First-principles data

crystal & space group & system & method & result \\
\hline
CaNdAlO4 & Cmcm & (021) surface & r2SCAN+rVV10 & surface energy per unit area 1.74 J m⁻² \\
CaAl$_{2}$Se$_{4}$ & I422, tetragonal & - & r2SCAN+rVV10 & B/G 1.81; longitudinal sound velocity 4.21 km/s; speed of sound (transverse waves) 2.38 km/s; average sound velocity 2.64 km/s; θ$_{D}$ 270 K; amorphous limit of the lattice thermal conductivity 0.59 W m-1 K-1 \\